First-principles data

Q: What does r2SCAN+rVV10 give for Fm-3m NbC(100) on P4/mmm TiAl(001)?
A: The W_sep is 4.19 J/m^2, the shortest nearest-neighbor distance across the interface is 2.12 Å and the interfacial contact potential is -0.992 eV.

Task: estimate the r2SCAN+rVV10 result for Ru (0001) on top of baddeleyite-type HfO2 (−111) (remark: this method failed a lab check: a work of adhesion's change between two substrates).
Answer: W_sep 1.54 J/m^2, min(W_sep, 2γ_metal) 1.54 J/m^2 and equilibrium contact angle 122 °